First-principles data

Task: estimate the r²SCAN+rVV10 result for rhombohedral barium selenide (BaSe) in No. 160.
Answer: mean electron mass 0.55 m_e

Task: estimate the r²SCAN+U result for Cs2USBr5 in I4mm.
Answer: mean electron mass 6.10 m_e

Q: What does r²SCAN+rVV10 give for trigonal FrAu3S2 in No. 164?
A: The mean electron mass is 0.35 m_e.

Task: estimate the N12 result for monoclinic Rb2K2Ag2AsP in No. 6.
Answer: mean electron mass 0.34 m_e